Simulation summary

[BEEF-vdW] monoclinic NiSn in C2/m: unit cell volume (16 atoms) = 275.6 Å³